With BEEF-vdW, we obtain for WNbSSe$_3$ (space group #156) a unit cell volume of 134.0 Å³ and a number of formula units Z of 1.
With MACE-MPA-0 (machine-learned potential), we obtain for IrMn$_3$ (space group #194) a unit-cell volume of 94.32 Å³ and a number of formula units Z of 2.
Calculations on PtNiTa$_3$ (space group #42) with DFT-HSE06 yield a unit cell volume (20 atoms) of 320.1 Å³.
Calculations on In$_3$PAsSb (space group #8) with DFT-r2SCAN yield a unit cell volume of 354.8 Å³ and a number of atoms in the cell of 12.